Simulation summary

crystal	symmetry	theory	result	expt.
FeMnSi₂	P2₁, monoclinic	r²SCAN	energy above hull 37 meV/atom; cohesive energy 4.60 eV/atom; states at Fermi level 0.50 per eV per atom; unenhanced Sommerfeld coefficient 4.72 mJ/(mol K²); density 6.11 g/cm³	-
Cu₂Ru₃W	P4/mmm, tetragonal	PBEsol+DMFT	electronic heat capacity coefficient γ 25.470 mJ/(mol K²)	-
Co2Pd6Cu	Fmmm	r²SCAN	energy above hull 5 meV/atom; cohesive energy 4.26 eV/atom; states at Fermi level 0.50 per eV per atom; unenhanced Sommerfeld coefficient 10.71 mJ/(mol K²); density 10.88 g/cm³	-
Cu4Zn3	I4/mmm	r²SCAN	energy above hull 38 meV/atom; cohesive energy 2.92 eV/atom; states at Fermi level 0.25 per eV per atom; unenhanced Sommerfeld coefficient 4.20 mJ/(mol K²); density 8.63 g/cm³	-
Tl3UNp3S8	R-3m	r²SCAN+rVV10	energy above hull 51 meV/atom; cohesive energy 5.03 eV/atom; states at Fermi level 0.22 per eV per atom; unenhanced Sommerfeld coefficient 7.8 mJ/(mol K²); density 7.06 g/cm³; formation energy with spin-orbit coupling -1.450 eV/atom	-
La4RhAsTe2	P2/m	r²SCAN+rVV10	energy above hull 64 meV/atom; cohesive energy 5.40 eV/atom; states at Fermi level 0.71 per eV per atom; unenhanced Sommerfeld coefficient 13.44 mJ/(mol K²); density 6.60 g/cm³; formation energy with spin-orbit coupling -1.542 eV/atom	-
Ni2InSe2S	Cc	r²SCAN	energy above hull 81 meV/atom; cohesive energy 3.73 eV/atom; states at Fermi level 0.14 per eV per atom; unenhanced Sommerfeld coefficient 1.98 mJ/(mol K²); density 5.50 g/cm³	-
Am₆MnSi₂S₁₄	P3, trigonal	r²SCAN	energy above hull 0.0 meV/atom; cohesive energy 4.57 eV/atom; states at Fermi level 0.59 per eV per atom; unenhanced Sommerfeld coefficient 32.0 mJ/(mol K²); density 6.65 g/cm³; formation energy with spin-orbit coupling -1.658 eV/atom	-
PdFeN₂	I4̄2d, tetragonal	PBEsol+DMFT	electronic heat capacity coefficient γ 9.248 mJ/(mol K²)	-
Ac	Fm3̄m, cubic	r²SCAN	energy above hull 18 meV/atom; cohesive energy 3.52 eV/atom; states at Fermi level 1.91 per eV per atom; unenhanced Sommerfeld coefficient 4.51 mJ/(mol K²); density 8.15 g/cm³; formation energy with spin-orbit coupling 0.000 eV/atom	Ac (fcc, Fm-3m): density 10.07 g/cm³ (298 K, X-ray)
Ga2SbAs	I-42d	r²SCAN+rVV10	isochoric heat capacity (50 K) 31.2 J/(mol K); isochoric heat capacity (100 K) 63.2 J/(mol K); isochoric heat capacity (200 K) 87.2 J/(mol K); isochoric heat capacity (298 K) 94.0 J/(mol K); isochoric heat capacity (600 K) 98.4 J/(mol K); isochoric heat capacity (1000 K) 99.2 J/(mol K)	-
CuNi₂Co₃	C2/m, monoclinic	PBEsol+DMFT	electronic heat capacity coefficient γ 95.46 mJ/(mol K²)	-